rhombohedral KZn4P3 (R-3m) by r2SCAN + SOC (remark: The undoped crystal's own electrons and holes change the coefficient by 10 μV/K or more up to 10¹⁸ per cm³ at 600 K and up to 10¹⁹ at 900 K, and the second set's often at heavier doping and lower temperature too. Those values, of which some even have their sign reversed, hang on the gap, and on giving electrons and holes the same relaxation time. r2SCAN usually makes a gap too narrow. HSE06 gives these bands a gap of 1.17 eV) → intrinsic thermopower at 600 K -238 uV/K, intrinsic thermopower at 900 K -187 uV/K
W4Mn (I4/m), (100) surface, 10.3 Å film by HISS → magnetic moment per atom 0.64 μB/atom